Simulation summary

Calculations on the F 1s core level of Ba2PdF6 in Cmce with HSE06 yield a core-level binding energy referenced to the VBM of 681.15 eV. With r2SCAN, we obtain for the 3d core orbital of selenium in TmAgSe₂ in P2₁2₁2₁ (reference: 2H-NbSe2, in space group 194) a core-level binding energy referenced to the VBM of 53.51 eV, a core-level ΔEb of 0.41 eV, a ΔBE (initial-state contribution) of -0.29 eV and a screening contribution to the core-level shift of 0.70 eV. With HSE06, we obtain for the 1s core orbital of oxygen in Ba₃Y₄O₉ in R32 a core-level binding energy referenced to the VBM of 525.86 eV. With r2SCAN, we obtain for the 3d core orbital of arsenic in KAs₄O₆Br in P6/mmm (reference: arsenic, in space group 166) a core-level binding energy referenced to the VBM of 42.71 eV, a core-level ΔEb of 1.01 eV, a ΔBE (initial-state contribution) of -0.73 eV and a screening contribution to the core-level shift of 1.74 eV. Calculations on the Nb 3d5/2 core level of tetragonal YNbO4 in I41/a with HSE06 yield a core-level binding energy referenced to the VBM of 202.77 eV. Calculations on the 3d core orbital of indium in hexaindium heptasulfide (In₆S₇) in P2₁/m (reference: indium, in space group 139) with r2SCAN yield a core-level binding energy referenced to the VBM of 444.61 eV, a core-level ΔEb of 0.71 eV, a ΔBE (initial-state contribution) of -0.11 eV and a screening contribution to the core-level shift of 0.82 eV. Calculations on the 3d core orbital of indium in MgInMoO₄ in Imma (reference: indium, in space group 139) with r2SCAN yield a core-level binding energy referenced to the VBM of 444.60 eV, a core-level ΔEb of 0.70 eV and a ΔBE (initial-state contribution) of -0.94 eV. Calculations on the 2p core orbital of magnesium in MgCd₂Se₂S in Cmc2₁ (reference: magnesium, in space group 194) with r2SCAN yield a core-level binding energy referenced to the VBM of 49.28 eV, a core-level ΔEb of -0.22 eV, a ΔBE (initial-state contribution) of -1.56 eV and a screening contribution to the core-level shift of 1.35 eV. With HSE06, we obtain for the 1s core orbital of nitrogen in Ca₃Fe₃N₅ in P1̄ a core-level binding energy referenced to the VBM of 394.62 eV. With HSE06, we obtain for the 3d5/2 core orbital of strontium in SrCu₂O₂ in I4₁/amd a core-level binding energy referenced to the VBM of 131.08 eV. With r2SCAN, we obtain for the 2p core orbital of titanium in PZT 50/50 (Pb₂ZrTiO₆) in R3m (reference: titanium, in space group 194) a core-level binding energy referenced to the VBM of 455.55 eV, a core-level ΔEb of 1.75 eV, a ΔBE (initial-state contribution) of 0.08 eV and a screening contribution to the core-level shift of 1.67 eV. Calculations on the 3d core orbital of iodine in ZrS₂I₂ in C2/m (reference: PbI2, in space group 164) with r2SCAN yield a core-level binding energy referenced to the VBM of 617.86 eV, a core-level ΔEb of 0.16 eV, a ΔBE (initial-state contribution) of -0.01 eV and a screening contribution to the core-level shift of 0.18 eV.